| Compound | Symmetry | Functional | Result |
|---|---|---|---|
| monoclinic In2CrF4 | No. 10 | r²SCAN+U+rVV10 | number of electrons in occupied 5s states per In atom 1.2; occupied In 5s band center relative to the Fermi level -4.86 eV; number of electrons in occupied 5p states per In atom 1.1; occupied In 5p band center relative to the Fermi level -4.54 eV; number of electrons in occupied 3d states per Cr atom 4.3; occupied Cr 3d band center relative to the Fermi level -2.59 eV |
| LiTlHPO3 | C2 | r²SCAN+rVV10 | number of electrons in occupied 6s states per Tl atom 1.8; thallium 6s band centre (filled states only, valence band top at zero) -2.57 eV; number of electrons in occupied 6p states per Tl atom 0.6; thallium 6p band centre (filled states only, valence band top at zero) -2.84 eV; number of electrons in occupied 1s states per H atom 1.1; hydrogen 1s band centre (filled states only, valence band top at zero) -4.14 eV |